NaNiF3 (Pnma, #62) / r²SCAN+U / avg. Bader charge (Na): 0.91 e / avg. Bader charge (Ni): 1.49 e / avg. Bader charge (F): -0.80 e
Sr4RhGe (C2/c) / r2SCAN meta-GGA / avg. Bader charge (Sr): 1.13 e / avg. Bader charge (Rh): -2.06 e / avg. Bader charge (Ge): -2.45 e
PdMo(NH3)4O4 (I4_1/amd, #141) / r²SCAN+rVV10 / avg. Bader charge (Pd): 0.75 e / avg. Bader charge (Mo): 2.67 e / avg. Bader charge (O): -1.08 e / avg. Bader charge (N): -1.15 e / avg. Bader charge (H): 0.46 e
Bi6GaNb3O18 (P1) / r2SCAN meta-GGA / avg. Bader charge (Bi): 1.99 e / avg. Bader charge (Ga): 2.01 e / avg. Bader charge (Nb): 2.83 e / avg. Bader charge (O): -1.25 e
TbNiSb2 (P4/nmm, #129) / r2SCAN meta-GGA / avg. Bader charge (Tb): 1.58 e / avg. Bader charge (Ni): -0.38 e / avg. Bader charge (Sb): -0.60 e
Mg3Zr5 (Cmmm, #65) / r2SCAN meta-GGA / avg. Bader charge (Mg): 1.27 e / avg. Bader charge (Zr): -0.76 e
Hf2V3Cr (R-3m) / r2SCAN meta-GGA / avg. Bader charge (Hf): 0.99 e / avg. Bader charge (V): -0.33 e / avg. Bader charge (Cr): -1.00 e
Sc11Ir4 (Fm-3m, #225) / r2SCAN meta-GGA / avg. Bader charge (Sc): 1.38 e / avg. Bader charge (Ir): -3.80 e
Ba2Zn2GeSi (P-6m2, #187) / r2SCAN meta-GGA / avg. Bader charge (Ba): 1.26 e / avg. Bader charge (Zn): -0.12 e / avg. Bader charge (Ge): -1.15 e / avg. Bader charge (Si): -1.13 e
CaCuAlSi2 (I-4m2, #119) / r2SCAN meta-GGA / avg. Bader charge (Ca): 1.37 e / avg. Bader charge (Cu): -0.29 e / avg. Bader charge (Al): 1.83 e / avg. Bader charge (Si): -1.46 e
Mg5ZrAu6 (Immm, #71) / r2SCAN meta-GGA / avg. Bader charge (Mg): 1.62 e / avg. Bader charge (Zr): 1.76 e / avg. Bader charge (Au): -1.64 e
KHgF2 (Pm, #6) / r2SCAN meta-GGA / avg. Bader charge (K): 0.89 e / avg. Bader charge (Hg): 0.67 e / avg. Bader charge (F): -0.78 e
C10H14O5 (P-1, #2) / r²SCAN+rVV10 / avg. Bader charge (C): 0.39 e / avg. Bader charge (H): 0.14 e / avg. Bader charge (O): -1.18 e
Sc4Ni2RhAu (R-3m, #166) / r2SCAN meta-GGA / avg. Bader charge (Sc): 1.56 e / avg. Bader charge (Ni): -1.22 e / avg. Bader charge (Rh): -1.93 e / avg. Bader charge (Au): -1.86 e
K2Na3H5 (C2/m, #12) / r2SCAN meta-GGA / avg. Bader charge (K): 0.78 e / avg. Bader charge (Na): 0.82 e / avg. Bader charge (H): -0.81 e
GdPa2O6 (Immm, #71) / r2SCAN meta-GGA / avg. Bader charge (Gd): 2.19 e / avg. Bader charge (Pa): 2.85 e / avg. Bader charge (O): -1.31 e